Computed values

Crystal  Space group  Theory  Superconducting critical temperature Tc at μ* = 0.10 [K]  Superconducting critical temperature Tc at μ* = 0.16 [K]
CrB-type NiB  -  r2SCAN  0.00  0.00
Cu2ThSi2  I4/mmm, #139  PBEsol+SOC  0.00  0.00
Al3Ga2Ba3  P6_3/mmc, #194  r2SCAN  2.9  1.2
Zr2Mo2C3  C2/m  r2SCAN  3.3  0.99
Nb8Ge  Fmmm, #69  r2SCAN  8.1  4.9